Computed values

Ti2Pt2S5O3 in Cm by SevenNet-0 (machine-learned potential) => max. Γ phonon freq. (computed cell) 851.2 cm^-1
MgZn4SeS2Te2 in Cm by HSE => max. Γ phonon freq. (computed cell) 333.9 cm^-1, MgZn4Se3Te2–MgZn4S3Te2 mixing energy (Cm endmembers as reference) -5.838 meV atom⁻¹
monoclinic CsRbTl2Hg2S4 in P2 by r²SCAN => max. Γ phonon freq. (computed cell) 354.1 cm^-1
NaAgCdGeSe4 in I-4 by r²SCAN => max. Γ phonon freq. (computed cell) 273.4 cm^-1
orthorhombic Ti4Ag3Au3 in Cmmm by MACE-MPA-0 (machine-learned potential) => max. Γ phonon freq. (computed cell) 219.9 cm^-1
KAg2BiCl6 in R-3 by r²SCAN => max. Γ phonon freq. (computed cell) 245.7 cm^-1
orthorhombic CuZnVO4 in Cmcm by r²SCAN => max. Γ phonon freq. (computed cell) 830.1 cm^-1
triclinic CaC2N2SeS in P-1 by HSE => max. Γ phonon freq. (computed cell) 2123 cm^-1
orthorhombic ZrSi2C3 in Imm2 by r²SCAN => max. Γ phonon freq. (computed cell) 798.3 cm^-1
monoclinic TaNbO2I6 in Cm by rVV10 => max. Γ phonon freq. (computed cell) 412.9 cm^-1
tetragonal CsRbGeF4Br2 in I-4m2 by DFT-LDA => max. Γ phonon freq. (computed cell) 566.6 cm^-1, Rb2GeF4Br2–Cs2GeF4Br2 mixing energy (I4/mmm endmembers as reference) 4.937 meV atom⁻¹
monoclinic Ca2ReNi2 in C2/m, lattice fixed to that of Ca2MnNi2 by PET-OMat-S (machine-learned potential) => max. Γ phonon freq. (computed cell) 249.6 cm^-1